First-principles data

formula & space group & method & result \\
\hline
orthorhombic Cs$_{2}$Cu$_{2}$HfTe$_{4}$ & C222 & r2SCAN+rVV10 & energy above the ground-state hull 0.0 meV atom⁻¹; cohesive energy per atom 3.83 eV per atom; density 6.07 g/cc; formation energy per atom including spin-orbit coupling -0.879 eV per atom \\
monoclinic Na$_{2}$TaCl$_{6}$ & P2$_{1}$/c & r2SCAN+rVV10 & energy above the ground-state hull 40 meV atom⁻¹; cohesive energy per atom 3.88 eV per atom; density 3.44 g/cc; formation energy per atom including spin-orbit coupling -1.831 eV per atom \\
tetragonal RbTl$_{2}$CdBr$_{5}$ & I4/mcm & r2SCAN+rVV10 & energy above the ground-state hull 20 meV atom⁻¹; cohesive energy per atom 2.80 eV per atom; density 5.71 g/cc; formation energy per atom including spin-orbit coupling -1.177 eV per atom \\
orthorhombic CsCoPdF$_{6}$ & Imma & r2SCAN+U & energy above the ground-state hull 18 meV atom⁻¹; density 4.62 g/cc \\
rhombohedral Na$_{4}$CaU$_{3}$N$_{8}$ & R-3m & r2SCAN & energy above the ground-state hull 0.0 meV atom⁻¹; cohesive energy per atom 5.00 eV per atom; density 6.80 g/cc; formation energy per atom including spin-orbit coupling -1.217 eV per atom \\
triclinic C$_{4}$H$_{8}$BF$_{4}$N$_{5}$ & P-1 & r2SCAN+rVV10 & energy above the ground-state hull 63 meV atom⁻¹; cohesive energy per atom 4.70 eV per atom; density 1.76 g/cc \\
monoclinic potassium plutonium chloride (KPuCl5) & C2/c & r2SCAN+rVV10 & energy above the ground-state hull 57 meV atom⁻¹; cohesive energy per atom 3.76 eV per atom; density 3.66 g/cc; formation energy per atom including spin-orbit coupling -2.183 eV per atom \\
monoclinic Ba$_{2}$ZrSe$_{4}$ & P2$_{1}$/m & r2SCAN+rVV10 & energy above the ground-state hull 96 meV atom⁻¹; cohesive energy per atom 5.03 eV per atom; density 4.88 g/cc \\